cubic ZnS (110) with a Bi2O2Se (103) overlayer was studied in r²SCAN+rVV10, where its W_sep equals 0.613 J/m², its shortest nearest-neighbour distance across the interface equals 1.97 Å and its interface dipole potential equals -0.701 eV.
Within DFT (r2SCAN), a self-trapped hole (STH) in CuMg2GaSe4 [I-42m] (remark: no self-trapped carrier was found) is found to have a self-trapping energy EST of 0.00 eV.
Na2UPuBr8 [P2/m] was studied in r²SCAN+U, where its hole effective mass along b equals 28 m0.
Within r²SCAN+rVV10, SrCa3Pd [Pmn21] is found to have an interband ε2 at 3 eV of 1.9 and an interband ε2 at 5 eV of 2.5.
an YIr2 contact to InGaP2 (001) was studied in DFT (r2SCAN), where its specific interface energy γi equals 0.07 J/m².
Within DFT (r2SCAN), Mn4GeS8 [R-3m] is found to have a ħω_p of 2.18 eV, a √⟨v_F²⟩ of 2.94 ×10⁵ m/s, a bulk resistivity × electron mean free path of 32.7 ×10⁻¹⁶ Ω m², an ωp,min of 2.15 eV, an ωp,max of 2.20 eV and a ρλ product along the best axis of 32.4 ×10⁻¹⁶ Ω m².
Free holes in Ga3PTe3 [Cm] was studied in HSE06 + spin-orbit coupling, where its maximum S²σ/τ at room temperature for abs(S) ≥ 100 μV/K equals 7.1 ×10¹⁰ W/(m K² s).
HfPdSi [Pnma] was studied in HSE06 + spin-orbit coupling, where its intrinsic S at room temperature (DOS scattering model) equals -12 μV/K, its intrinsic S at T = 600 K (DOS scattering model) equals -27 μV/K and its intrinsic S at T = 900 K (DOS scattering model) equals -32 μV/K.
Zr3Co2Ir [Cmmm] was studied in DFT (r2SCAN), where its real permittivity ε′ at 633 nm equals 6.8 and its imaginary permittivity ε″ at 633 nm equals 18.
LaRe4GeSi [Amm2] was studied in DFT (r2SCAN), where its Re–Si nearest-neighbor distance equals 2.52 Å, its distance between nearest rhenium atoms equals 2.55 Å, its Ge–Si nearest-neighbor distance equals 2.59 Å and its La–Ge nearest-neighbor distance equals 3.22 Å.
Substitutional Si on the N site (Si_N) in Ga4NAs3 [Pm] (1 in 4) was studied in DFT (r2SCAN), where its lattice parameter a equals 6.349 Å, its cell length b equals 3.802 Å, its c equals 6.674 Å, its mean dopant–neighbour distance over the 4 closest atoms equals 2.392 Å and its volumetric strain based on volume per atom equals 3.338 %.
Within r²SCAN + spin-orbit coupling, NiRhPtAl [I-4m2] is found to have a spin part of the magnetisation of 0.32 T.